Simulation summary

## MnP-type PtSi, substitutional Fe on the Pt site (FePt), 1 in every 16 substituted
MACE-MPA-0 (machine-learned potential) results
substitution energy E_sub: 0.53 eV

## AuV₂O₆ (C2/c)
r²SCAN+U results
electron effective mass perpendicular to the bc plane: 0.53 mₑ
conduction-band effective mass along b: 10 mₑ
m_e*[001]: 14 mₑ